Calculated properties

glassy SiAlOxNy (Si:Al = 93:7, O:N = 39:61) was studied in r²SCAN+rVV10 (remark: a learned potential made the glass), where its vibrational entropy at 300 K equals 1.32 k_B per atom and its energy of zero-point motion equals 108 meV/atom.
glassy As0.15S0.85 was studied in r²SCAN+rVV10 (remark: a learned potential made the glass), where its vibrational entropy at 300 K equals 4.01 k_B per atom and its energy of zero-point motion equals 41.2 meV/atom.
glassy SiBaOxNy (Si:Ba = 75:25, O:N = 49:51) was studied in r²SCAN+rVV10 (remark: a learned potential made the glass), where its vibrational entropy at 300 K equals 1.92 k_B per atom and its energy of zero-point motion equals 95.1 meV/atom.
glassy B0.7P0.3O1.8 was studied in r²SCAN+rVV10 (remark: a learned potential made the glass), where its vibrational entropy at 300 K equals 1.52 k_B per atom and its energy of zero-point motion equals 122 meV/atom.
Within r²SCAN+rVV10, glassy Si0.55N0.22O0.06H0.17 (density 2.617 g/cm³) (remark: a learned potential made the glass) is found to have a vibrational entropy at 300 K of 1.58 k_B per atom and an energy of zero-point motion of 112 meV/atom.
glassy Hf0.62Ta0.22Si0.16O2.11 was studied in r²SCAN+rVV10 (remark: a learned potential made the glass), where its vibrational entropy at 300 K equals 2.33 k_B per atom and its energy of zero-point motion equals 74.3 meV/atom.
amorphous In11Sn7Se52Te30 was studied in r²SCAN+rVV10 (remark: a learned potential made the glass), where its vibrational entropy at 300 K equals 5.52 k_B per atom and its energy of zero-point motion equals 21.1 meV/atom.
amorphous Sb20Ge18Se62 was studied in r²SCAN+rVV10 (remark: a learned potential made the glass), where its vibrational entropy at 300 K equals 5.09 k_B per atom and its energy of zero-point motion equals 25.3 meV/atom.
Within r²SCAN+rVV10, glassy Ti0.65Al0.35O1.825 (remark: a learned potential made the glass) is found to have a vibrational entropy at 300 K of 1.88 k_B per atom and an energy of zero-point motion of 80.3 meV/atom.
Within r²SCAN+rVV10, amorphous P13Se87 (remark: a learned potential made the glass) is found to have a vibrational entropy at 300 K of 5.06 k_B per atom and an energy of zero-point motion of 28.0 meV/atom.
glassy Ge0.44As0.2Te0.36 was studied in r²SCAN+rVV10 (remark: a learned potential made the glass), where its vibrational entropy at 300 K equals 5.10 k_B per atom and its energy of zero-point motion equals 24.1 meV/atom.
glassy Ge0.46Se0.54 was studied in r²SCAN+rVV10 (remark: a learned potential made the glass), where its vibrational entropy at 300 K equals 4.82 k_B per atom and its energy of zero-point motion equals 26.7 meV/atom.